{"formula": "rhombohedral KTbS2", "sg": "R-3m, No. 166", "case": "sulfur vacancy (VS)", "xc": "r2SCAN+rVV10 with HSE06 band edges", "remark": "further charges may be stable", "ZPL energy for hole capture by the +1 charge state [eV]": 1.81, "avg. phonon energy (h⁺ capture at q = +1) [meV]": 22}
{"formula": "CdSiAsP", "sg": "Cc", "case": "Nb on Si's site", "xc": "r2SCAN with HSE06 band edges", "ZPL of the conduction-band-to-defect transition (initial charge state +1) [eV]": 1.23, "relaxation energy E_rel (electron capture, initial charge +1) [eV]": 0.09, "vertical emission energy for radiative electron capture by the +1 state [eV]": 1.14, "emission linewidth at 300 K for electron capture by the +1 charge state [eV]": 0.16}